{"formula": "alamosite (PbSiO3)", "xc": "DFT (r2SCAN)", "convex hull distance ΔE_hull [meV/atom]": 0.0, "cohesive energy [eV per atom]": 5.57, "mass density [g/cm³]": 6.29, "ΔHf (incl. SOC) [eV per atom]": -2.309, "experiment": "density 6.49 g/cm³ (alamosite, monoclinic), formation enthalpy -273.83 kcal/mol (alamosite)"}